{"formula": "Ga₇NP₃Sb₃", "sg": "R3m", "case": "in the Ga₇NP₃As₃ lattice", "xc": "HSEsol", "computed electronic band gap [eV]": 0.0}
{"formula": "WFe₃", "sg": "Pm3̄m", "case": "(111)-oriented surface, slab thickness = 6.2 Å", "xc": "LDA (VWN)", "computed electronic band gap [eV]": 0.0}